Computed values

PBEsol predicts that NaGe6 (space group Cmcm) has a cell volume (Z = 4) of 620.1 Å³.
MACE-MPA-0 (machine-learned potential) predicts that B35 iron germanide has a cell volume (6 atoms) of 85.16 Å³.
r2SCAN+rVV10 gives hcp Tc (space group P63/mmc) a cell volume (2 atoms) of 28.20 Å³.
r2SCAN gives InAgTi5Zr (space group Pmm2) a cell volume (Z = 1) of 144.7 Å³.
SevenNet-0+D3(BJ) (machine-learned potential) predicts that ZrHfS4 (space group I4_1/a) has a cell volume of 482.0 Å³ and a number of formula units Z of 4.
r2SCANh predicts that RbTaO3 (space group Pm-3m) has a cell volume (5 atoms) of 65.10 Å³.
r2SCAN+rVV10 gives Sn3As4 (space group P-43m) a cell volume of 192.9 Å³ and a number of atoms in the cell of 7.
PBEsol gives Cd4Mg4S4Te3Se (space group I4/mmm) a cell volume of 711.3 Å³ and a number of formula units Z of 2.